[r2SCAN] Ga₂AlPAs₂ in C2/m, No. 12: unit cell volume = 216.6 Å³, number of atoms in the cell = 12, volume per atom = 18.05 Å³
[MS-B86bl] Pb₂Rh in I4/mcm, No. 140: unit cell volume (Z = 4) = 263.6 Å³
[r2SCAN] PtSe in P4₂/m, No. 84: unit cell volume = 317.8 Å³, number of atoms in the cell = 16
[r2SCAN] NbTiZrO₆ in P2₁/c, No. 14: unit-cell volume = 786.2 Å³, number of formula units Z = 8, volume per atom = 10.92 Å³
[rMS-RPBEl] W6AlSi in Pm-3: cell volume V (8 atoms) = 120.7 Å³
[MACE-MPA-0 (machine-learned potential)] AlB2-type NbB2 in P6/mmm: unit cell volume (3 atoms) = 28.62 Å³
[PBEsol] Sb₄As₂Se₃ in C2/m, No. 12: cell volume = 479.4 Å³, number of formula units Z = 2, volume per atom = 26.64 Å³
[r2SCAN+rVV10] Pd₂Te₃ in R3̄m, No. 166: cell volume (hexagonal axes, 15 atoms) = 346.6 Å³
[r2SCAN-L] Ag₂KSbS₄ in I4̄2m, No. 121: unit cell volume (Z = 2) = 407.0 Å³
[PET-OMat-S (machine-learned potential)] MnKP in P4/nmm, No. 129: conventional cell volume (Z = 2) = 157.3 Å³, volume per atom = 26.21 Å³
[EAM (force field)] AlCuAg₂ in I4̄m2, No. 119: volume of the conventional unit cell = 126.5 Å³, number of atoms in the cell = 8, volume per atom = 15.81 Å³
[PBEsol] Lu₂TeS in R3m, No. 160: volume of the conventional unit cell (hexagonal axes) = 265.7 Å³, number of atoms in the cell = 12
[r2SCAN] TaCo2Ni in P4/mmm: volume of the conventional unit cell = 47.36 Å³, number of formula units Z = 1, volume per atom = 11.84 Å³
[r2SCAN] ReHgF₆ in P4/m, No. 83: unit cell volume (Z = 1) = 144.6 Å³
[MS-B86bl] FeIn4 in Im-3m: cell volume = 233.0 Å³, number of formula units Z = 2
[MACE-MPA-0 (machine-learned potential)] Al₅In in P2/m, No. 10: unit cell volume (Z = 1) = 108.6 Å³, volume per atom = 18.10 Å³